Simulation summary

Q: What does DFT-PBEsol give for SbTiO3 in R3m?
A: The volume of the conventional unit cell (hexagonal axes, Z = 3) is 193.4 Å³.

Task: estimate the SG4 result for cubic MgNi$_2$Al in Fm$\bar{3}$m, no. 225.
Answer: unit cell volume (Z = 4) 200.9 Å³ and volume per atom 12.56 Å³

Task: estimate the DFT-PBE result for AlB2-type ZrB$_2$ in P6/mmm, no. 191.
Answer: unit cell volume (Z = 1) 30.74 Å³

Q: What does PET-OMat-S (machine-learned potential) give for D03 Cu$_3$Al?
A: The unit cell volume (Z = 4) is 198.2 Å³.

Task: estimate the GFN1-xTB (tight binding) result for orthorhombic SiC in Imm2, no. 44.
Answer: unit cell volume 97.06 Å³, number of formula units Z 4 and volume per atom 12.13 Å³

Q: What does DFT-r2SCAN give for cubic Y$_6$ScS$_8$ in Fm$\bar{3}$m, no. 225?
A: The unit-cell volume is 1324 Å³ and the number of atoms in the cell is 60.

Task: estimate the EAM (force field) result for TaMo in Pm-3m.
Answer: unit cell volume (Z = 1) 33.45 Å³ and volume per atom 16.72 Å³

Q: What does r²SCAN+rVV10 give for ZnSiSb2 in I-42d?
A: The unit cell volume is 433.8 Å³ and the number of atoms in the cell is 16.

Q: What does HSE06+D3 give for FeOCl-type ZrNCl?
A: The unit cell volume is 113.6 Å³ and the number of atoms in the cell is 6.

Task: estimate the DFT-PBEsol result for Ge3Si2C in I-4m2.
Answer: volume of the unit cell (12 atoms) 214.9 Å³ and volume per atom 17.91 Å³

Task: estimate the DFT (LDA) result for trigonal Si$_3$C$_2$Ge in P3m1, no. 156.
Answer: unit-cell volume 75.51 Å³ and number of formula units Z 1

Q: What does DFT-r2SCAN give for trigonal RbAu$_3$Se$_2$ in P$\bar{3}$m1, no. 164?
A: The volume of the conventional unit cell is 178.2 Å³ and the number of formula units Z is 1.